We ran DFT-PBE on C54 titanium digermanide (Fddd) and found that its volume of the conventional unit cell is 387.7 Å³, its number of formula units Z is 8 and its volume per atom is 16.15 Å³. We ran DFT (r2SCAN) on Zn3V2O8 (Cmce) and found that its volume of the conventional unit cell (Z = 4) is 578.8 Å³ and its volume per atom is 11.13 Å³. We ran DFT-PBE on CsCu3O2 (P-3m1) and found that its volume of the conventional unit cell is 134.6 Å³, its number of formula units Z is 1 and its volume per atom is 22.44 Å³. When LiRh₃Ca₂ (R-3m) is calculated with r2SCAN+D3(BJ), the volume of the conventional unit cell (hexagonal axes, 18 atoms) is 313.1 Å³. When In₂Ni (Fm-3m) is calculated with DFT (r2SCAN), the volume of the conventional unit cell is 234.3 Å³, the number of formula units Z is 4 and the volume per atom is 19.53 Å³. We ran DFT (r2SCAN) on In₂MgGeO₆ (R-3) and found that its volume of the conventional unit cell (hexagonal axes) is 328.0 Å³ and its number of formula units Z is 3. We ran DFT (r2SCAN) on SnCuTi₂ (I4/mmm) and found that its volume of the conventional unit cell (Z = 4) is 266.1 Å³. We ran DFT (r2SCAN) on InNaF₂Cl₂ (P4/mmm) and found that its volume of the conventional unit cell is 138.0 Å³, its number of atoms in the cell is 6 and its volume per atom is 23.00 Å³. When GaSiSb (Pm) is calculated with r2SCAN+rVV10, the volume of the conventional unit cell is 1845 Å³, the number of atoms in the cell is 72 and the volume per atom is 25.62 Å³. We ran DFT-PBEsol on In₂NbHf₅ (I4/mmm) and found that its volume of the conventional unit cell (16 atoms) is 335.9 Å³ and its volume per atom is 20.99 Å³. We ran DFT-PBEsol on Re₂TaAl₅Ti (Cm) and found that its volume of the conventional unit cell is 271.4 Å³ and its number of formula units Z is 2. We ran Stillinger-Weber (force field) on Zn₃Hg₃SSe₅ (P3m1) and found that its volume of the conventional unit cell is 298.0 Å³ and its number of formula units Z is 1.